At the r2SCAN+rVV10 with HSE06 band edges level, a BaSrTi2O6(100) [perovskite (110)]/AlInP2(112) [zincblende (110)] stack shows a valence band offset of BaSrTi2O6 with respect to AlInP2 of -3.09 eV and a conduction band offset of BaSrTi2O6 with respect to AlInP2 of -1.97 eV.

At the PBEsol+D3 level, Zn2MgSSe2 [I-4m2] shows a CBM effective mass of 0.14 m_0.